Simulation summary

With r2SCAN, we obtain for K2CaP2O7 (space group P21/c) a density of states effective mass for electrons of 0.54 m0, an effective density of states for electrons at T = 300 K of 1e+19 cm^-3, an energy offset of the second conduction band from the first of 0.82 eV, a hole mass of 4.5 m0, a m*_DOS,h of 4.4 m0 and a VB effective density of states at 300 K of 2.3e+20 cm^-3.
Calculations on C4H5N5O2 (space group P21/c) with r²SCAN+rVV10 yield a density of states effective mass for electrons of 6.9 m0, an effective density of states for electrons at T = 300 K of 4.5e+20 cm^-3, an energy offset of the second conduction band from the first of 0.00 eV, a hole mass of 23 m0, a m*_DOS,h of 11 m0 and a VB effective density of states at 300 K of 9.3e+20 cm^-3.
Calculations on AgBiOS (space group P4/nmm) with r2SCAN yield a density of states effective mass for electrons of 0.28 m0, an effective density of states for electrons at T = 300 K of 3.7e+18 cm^-3, an energy offset of the second conduction band from the first of 0.44 eV, a hole mass of 0.64 m0, a m*_DOS,h of 2.1 m0 and a VB effective density of states at 300 K of 7.7e+19 cm^-3.
Calculations on NaLi2AsSe4 (space group I-42m) with r²SCAN+rVV10 yield a density of states effective mass for electrons of 0.50 m0, an effective density of states for electrons at T = 300 K of 8.9e+18 cm^-3, an energy offset of the second conduction band from the first of 2.38 eV, a hole mass of 1.6 m0, a m*_DOS,h of 1.4 m0 and a VB effective density of states at 300 K of 4e+19 cm^-3.
Calculations on SrBi4Fe4TiO15 (space group Cm) with r²SCAN+U yield a density of states effective mass for electrons of 3.6 m0, an effective density of states for electrons at T = 300 K of 1.7e+20 cm^-3, a ΔE to next CB (same spin) of 0.01 eV, a hole mass of 2.0 m0, a m*_DOS,h of 2.7 m0 and a VB effective density of states at 300 K of 1.1e+20 cm^-3.
Calculations on ZnMnAs2O7 (space group P21/c) with r²SCAN+U yield a density of states effective mass for electrons of 0.35 m0, an effective density of states for electrons at T = 300 K of 5.2e+18 cm^-3, a ΔE to next CB (same spin) of 1.86 eV, a hole mass of 6.3 m0, a m*_DOS,h of 6.5 m0 and a VB effective density of states at 300 K of 4.1e+20 cm^-3.
Calculations on RaSr4Se5 (space group C2/m) with r²SCAN+rVV10 yield a density of states effective mass for electrons of 0.85 m0, an effective density of states for electrons at T = 300 K of 2e+19 cm^-3, an energy offset of the second conduction band from the first of 1.03 eV, a hole mass of 0.88 m0, a m*_DOS,h of 1.7 m0 and a VB effective density of states at 300 K of 5.4e+19 cm^-3.
Calculations on CaYF5 (space group C2/c) with r2SCAN yield a density of states effective mass for electrons of 2.3 m0, an effective density of states for electrons at T = 300 K of 8.7e+19 cm^-3, an energy offset of the second conduction band from the first of 0.00 eV, a hole mass of 3.7 m0, a m*_DOS,h of 3.5 m0 and a VB effective density of states at 300 K of 1.6e+20 cm^-3.
Calculations on inverse perovskite Sr3GeO (space group Pnma) with r²SCAN+rVV10 yield a density of states effective mass for electrons of 0.29 m0, an effective density of states for electrons at T = 300 K of 3.8e+18 cm^-3, an energy offset of the second conduction band from the first of 0.00 eV, a hole mass of 0.27 m0, a m*_DOS,h of 0.43 m0 and a VB effective density of states at 300 K of 7.1e+18 cm^-3.
With r2SCAN, we obtain for NaLi3Th2Se6 (space group C2/m) a density of states effective mass for electrons of 1.3 m0, an effective density of states for electrons at T = 300 K of 3.7e+19 cm^-3, an energy offset of the second conduction band from the first of 0.39 eV, a hole mass of 1.1 m0, a m*_DOS,h of 3.3 m0 and a VB effective density of states at 300 K of 1.5e+20 cm^-3.
Calculations on calcite (CaCO3) with r2SCAN yield a density of states effective mass for electrons of 3.4 m0, an effective density of states for electrons at T = 300 K of 1.6e+20 cm^-3, an energy offset of the second conduction band from the first of 0.00 eV, a hole mass of 3.3 m0, a m*_DOS,h of 8.6 m0 and a VB effective density of states at 300 K of 6.3e+20 cm^-3.
With r2SCAN, we obtain for K3PO3Se (space group P21/m) a density of states effective mass for electrons of 0.42 m0, an effective density of states for electrons at T = 300 K of 6.9e+18 cm^-3, an energy offset of the second conduction band from the first of 0.92 eV, a hole mass of 9.6 m0, a m*_DOS,h of 10 m0 and a VB effective density of states at 300 K of 8e+20 cm^-3.
Calculations on NaTl2US4 (space group P2/m) with r²SCAN+rVV10 yield a density of states effective mass for electrons of 8.5 m0, an effective density of states for electrons at T = 300 K of 6.2e+20 cm^-3, a ΔE to next CB (same spin) of 0.00 eV, a hole mass of 1.0 m0, a m*_DOS,h of 1.4 m0 and a VB effective density of states at 300 K of 4.1e+19 cm^-3.
Calculations on Li4Sr3Ge2N6 (space group C2/m) with r2SCAN yield a density of states effective mass for electrons of 0.37 m0, an effective density of states for electrons at T = 300 K of 5.7e+18 cm^-3, an energy offset of the second conduction band from the first of 1.04 eV, a hole mass of 1.1 m0, a m*_DOS,h of 2.8 m0 and a VB effective density of states at 300 K of 1.2e+20 cm^-3.
With r2SCAN, we obtain for zircon DyVO4 a density of states effective mass for electrons of 1.2 m0, an effective density of states for electrons at T = 300 K of 3.3e+19 cm^-3, an energy offset of the second conduction band from the first of 0.61 eV, a hole mass of 4.2 m0, a m*_DOS,h of 6.3 m0 and a VB effective density of states at 300 K of 4e+20 cm^-3.
Calculations on SrNdAgSe2S (space group Cmcm) with r²SCAN+rVV10 yield a density of states effective mass for electrons of 0.72 m0, an effective density of states for electrons at T = 300 K of 1.5e+19 cm^-3, an energy offset of the second conduction band from the first of 0.24 eV, a hole mass of 0.83 m0, a m*_DOS,h of 0.92 m0 and a VB effective density of states at 300 K of 2.2e+19 cm^-3.
With r2SCAN, we obtain for Na3Sc2NpS6 (space group C2/m) a density of states effective mass for electrons of 1.4 m0, an effective density of states for electrons at T = 300 K of 4.3e+19 cm^-3, a ΔE to next CB (same spin) of 0.03 eV, a hole mass of 7.8 m0, a m*_DOS,h of 7.0 m0 and a VB effective density of states at 300 K of 4.7e+20 cm^-3.
With r2SCAN, we obtain for NaLi2NpO4 (space group Cm) a density of states effective mass for electrons of 9.1 m0, an effective density of states for electrons at T = 300 K of 6.9e+20 cm^-3, a ΔE to next CB (same spin) of 0.09 eV, a hole mass of 5.3 m0, a m*_DOS,h of 10 m0 and a VB effective density of states at 300 K of 8.3e+20 cm^-3.
Calculations on C14H18Cl2N2Pt (space group P21/c) with r²SCAN+rVV10 yield a density of states effective mass for electrons of 13 m0, an effective density of states for electrons at T = 300 K of 1.1e+21 cm^-3, an energy offset of the second conduction band from the first of 0.00 eV, a hole mass of 5.8 m0, a m*_DOS,h of 11 m0 and a VB effective density of states at 300 K of 9.5e+20 cm^-3.
Calculations on Pb8Fe3F24 (space group P-1) with r²SCAN+U yield a density of states effective mass for electrons of 24 m0, an effective density of states for electrons at T = 300 K of 3e+21 cm^-3, a ΔE to next CB (same spin) of 0.00 eV, a separation between the spin-up and spin-down conduction band minima of 1.83 eV, a m*_DOS,h of 17 m0 and a VB effective density of states at 300 K of 1.8e+21 cm^-3.
With r2SCAN, we obtain for Na2Li2SeS (space group P4mm) a density of states effective mass for electrons of 0.31 m0, an effective density of states for electrons at T = 300 K of 4.3e+18 cm^-3, an energy offset of the second conduction band from the first of 0.60 eV, a hole mass of 1.0 m0, a m*_DOS,h of 5.3 m0 and a VB effective density of states at 300 K of 3.1e+20 cm^-3.
Calculations on Rb2Ti6O13 (space group C2/m) with r2SCAN yield a density of states effective mass for electrons of 6.3 m0, an effective density of states for electrons at T = 300 K of 4e+20 cm^-3, an energy offset of the second conduction band from the first of 0.01 eV, a hole mass of 6.7 m0, a m*_DOS,h of 8.2 m0 and a VB effective density of states at 300 K of 5.9e+20 cm^-3.
Calculations on Na2UO4 (space group Pccn) with r2SCAN yield a density of states effective mass for electrons of 19 m0, an effective density of states for electrons at T = 300 K of 2.1e+21 cm^-3, an energy offset of the second conduction band from the first of 0.00 eV, a hole mass of 4.7 m0, a m*_DOS,h of 6.3 m0 and a VB effective density of states at 300 K of 4e+20 cm^-3.
Calculations on Ca2LaSbO6 (space group R-3) with r2SCAN yield a density of states effective mass for electrons of 0.59 m0, an effective density of states for electrons at T = 300 K of 1.1e+19 cm^-3, an energy offset of the second conduction band from the first of 0.60 eV, a hole mass of 3.9 m0, a m*_DOS,h of 8.0 m0 and a VB effective density of states at 300 K of 5.7e+20 cm^-3.